DFT results

With r2SCAN meta-GGA, we obtain for MgZn₇Si₄ (No. 215) a mean atomic volume of 17.1 Å³ per atom.